DFT results

[r2SCAN+rVV10] tetragonal K4WMoTc2O12 (space group I41/amd): cell volume = 954.4 Å³, number of formula units Z = 4
[GGA-PBEsol] orthorhombic La2PdCu (space group Amm2): unit cell volume (Z = 2) = 194.5 Å³
[GGA-PBEsol] tetragonal VNi2Pd (space group P4/mmm): unit cell volume (4 atoms) = 47.97 Å³
[r²SCAN] hexagonal LuPdAl (space group P-62m): cell volume = 170.1 Å³, number of atoms in the cell = 9, volume per atom = 18.90 Å³
[r²SCAN] Zr4RhN2 (space group I4/mmm): cell volume V (Z = 2) = 214.5 Å³, volume per atom = 15.32 Å³
[BEEF-vdW] Tl2SrPbBr6 (space group R3): unit cell volume (hexagonal axes) = 1245 Å³, number of formula units Z = 3, volume per atom = 41.49 Å³
[GGA-PBEsol] cubic Mg3SbH3 (space group Pm-3m): unit cell volume (7 atoms) = 141.4 Å³
[PET-OMat-S (machine-learned potential)] triclinic Ba4NiPt7P12 (space group P-1): cell volume = 547.4 Å³, number of formula units Z = 1, volume per atom = 22.81 Å³
[MACE-MPA-0 (machine-learned potential)] chalcopyrite AgGaS2 (space group I-42d): cell volume = 355.6 Å³, number of atoms in the cell = 16, volume per atom = 22.22 Å³
[PET-OMAD-S (machine-learned potential)] Al8Sb7As (space group Fmm2): unit-cell volume = 1809 Å³, number of atoms in the cell = 64
[optB86b-vdW] monoclinic Ti2TaNbC4 (space group P2/m): unit cell volume (8 atoms) = 85.44 Å³, volume per atom = 10.68 Å³
[MACE-MPA-0 (machine-learned potential)] rhombohedral Zr3N (space group R-3c): cell volume V (hexagonal axes) = 437.3 Å³, number of formula units Z = 6
[GGA-PBEsol] tetragonal Li2TaMoCo4 (space group P4/mmm): cell volume V (Z = 1) = 93.44 Å³, volume per atom = 11.68 Å³
[DFT-LDA] CuPt-ordered InGaP2: unit cell volume (hexagonal axes, 12 atoms) = 267.3 Å³
[GGA-PBEsol] orthorhombic In2AlP2Sb (space group Imm2): unit-cell volume = 317.4 Å³, number of atoms in the cell = 12
[SOGGA] orthorhombic Ta4CuAu2 (space group Cmmm): cell volume = 229.3 Å³, number of formula units Z = 2
[r²SCAN] orthorhombic Ba4Mg2In2Si3Ge (space group Fmm2): volume of the unit cell = 1489 Å³, number of atoms in the cell = 48, volume per atom = 31.03 Å³
[GFN1-xTB (tight binding)] monoclinic ScGa5N6 (space group Cm): unit-cell volume (24 atoms) = 296.3 Å³
[r²SCAN] tetragonal YMg2In3 (space group P4/mmm): volume of the unit cell = 282.2 Å³, number of formula units Z = 2
[r2SCAN+D3(BJ)] Zn4SeTe3 (space group Pmm2): volume of the unit cell (8 atoms) = 212.1 Å³
[GGA-PBEsol] CaCl2 (space group P42/mnm): unit cell volume (Z = 2) = 166.4 Å³
[r²SCAN] hexagonal SnSi2C3 (space group P63mc): conventional cell volume (12 atoms) = 146.0 Å³
[HSE] monoclinic Mn3Sc2O6 (space group C2/m): unit cell volume = 259.6 Å³, number of atoms in the cell = 22
[GGA-PBEsol] stannite Cu2CdSnSe4 (space group I-42m): volume of the conventional unit cell (16 atoms) = 384.8 Å³